Computed values

We ran LAK on cubic BaSrZrHfO6 (F-43m) and found that its cell volume V is 587.0 Å³ and its number of atoms in the cell is 40.
When Au2HgGeS2Te2 (C2) is calculated with HSE06, the cell volume V (Z = 2) is 475.9 Å³.
When tetragonal KBa4Be4Nb2O6(BO3)4ICl2 (P42nm) is calculated with r2SCAN, the volume of the conventional unit cell (Z = 2) is 1075 Å³.
When cubic ZrPtSn (F-43m) is calculated with MS1, the cell volume is 255.9 Å³ and the number of atoms in the cell is 12.
When trigonal Cu5Co7 (P3m1) is calculated with PET-OMat-S (machine-learned potential), the volume of the unit cell (Z = 1) is 134.8 Å³.
When monoclinic Zn3CdHg6S4Te6 (Pm) is calculated with PBEsol, the unit cell volume is 574.4 Å³ and the number of atoms in the cell is 20.
When β-LiAl is calculated with revPBE, the unit cell volume (16 atoms) is 263.0 Å³.
We ran non-SCC DFTB (tight binding) on 6H-SiC (P63mc) and found that its volume of the unit cell is 126.5 Å³ and its number of atoms in the cell is 12.